formula & space group & functional & result \\
\hline
Mn4Fe2AlGa & Pmmm & PBEsol & conventional cell volume 92.57 Å³; number of formula units Z 1; volume per atom 11.57 Å³ \\
TiW2Ga3 & Cmmm & MS-PBEl & unit cell volume (12 atoms) 183.4 Å³ \\
Mg$_{2}$Al$_{2}$MnS$_{6}$ & C2/m, monoclinic & PBEsol & cell volume V 386.2 Å³; number of formula units Z 2; volume per atom 17.55 Å³ \\
Sr$_{2}$ScIr$_{4}$Sn$_{3}$ & P-4m2, tetragonal & r²SCAN & volume of the unit cell 220.8 Å³; number of formula units Z 1 \\